Simulation summary

1. tetragonal CuFePdPt (I-4m2): r2SCAN magnetic moment 4.02 μB/formula unit
2. rhombohedral Cu9RbSn4 (R-3m): r²SCAN+rVV10 magnetic moment 0.00 μB/formula unit